Computed values

Task: estimate the r2SCAN meta-GGA result for Ca3 Ge2 Ni4 (space group C2/m).
Answer: PDOS(E_F) of calcium 3d orbitals per eV per atom of Ca 0.22, PDOS(E_F) of nickel 3d orbitals per eV per atom of Ni 0.57, PDOS(E_F) of germanium 4s orbitals per eV per atom of Ge 0.025 and PDOS(E_F) of germanium 4p orbitals per eV per atom of Ge 0.45

Q: What does r2SCAN meta-GGA give for Hf1 Rh1 Zr1 (space group Cmcm)?
A: The PDOS(E_F) of hafnium 5d orbitals per eV per atom of Hf is 0.58, the PDOS(E_F) of zirconium 4d orbitals per eV per atom of Zr is 0.55 and the PDOS(E_F) of rhodium 4d orbitals per eV per atom of Rh is 0.59.

Task: estimate the r2SCAN meta-GGA result for Au4 Sc3 Zn2 (space group Amm2).
Answer: PDOS(E_F) of scandium 3d orbitals per eV per atom of Sc 1.21, PDOS(E_F) of gold 5d orbitals per eV per atom of Au 0.062 and PDOS(E_F) of zinc 3d orbitals per eV per atom of Zn 0.009

Q: What does r2SCAN meta-GGA give for La2 Pd3 Si2 (space group C2/m)?
A: The PDOS(E_F) of lanthanum 5d orbitals per eV per atom of La is 0.79, the PDOS(E_F) of lanthanum 4f orbitals per eV per atom of La is 0.070, the PDOS(E_F) of palladium 4d orbitals per eV per atom of Pd is 0.18 and the PDOS(E_F) of silicon 3p orbitals per eV per atom of Si is 0.38.

Task: estimate the r2SCAN meta-GGA result for La3 Mg4 Sr1 (space group Pmmm).
Answer: PDOS(E_F) of strontium 4d orbitals per eV per atom of Sr 0.87, PDOS(E_F) of lanthanum 5d orbitals per eV per atom of La 1.52 and PDOS(E_F) of lanthanum 4f orbitals per eV per atom of La 0.12

Task: estimate the r2SCAN meta-GGA result for Ir4 La9 Ru2 (space group P-3c1).
Answer: PDOS(E_F) of lanthanum 5d orbitals per eV per atom of La 0.50, PDOS(E_F) of lanthanum 4f orbitals per eV per atom of La 0.050, PDOS(E_F) of ruthenium 4d orbitals per eV per atom of Ru 0.27 and PDOS(E_F) of iridium 5d orbitals per eV per atom of Ir 0.14

Q: What does r2SCAN meta-GGA give for Co5 Cu1 S8 (space group F-43m)?
A: The PDOS(E_F) of copper 3d orbitals per eV per atom of Cu is 0.25, the PDOS(E_F) of cobalt 3d orbitals per eV per atom of Co is 0.33 and the PDOS(E_F) of sulfur 3p orbitals per eV per atom of S is 0.27.

Q: What does r2SCAN meta-GGA give for As4 Cr1 (space group C2/c)?
A: The PDOS(E_F) of chromium 3d orbitals per eV per atom of Cr is 0.84, the PDOS(E_F) of arsenic 4s orbitals per eV per atom of As is 0.056 and the PDOS(E_F) of arsenic 4p orbitals per eV per atom of As is 0.18.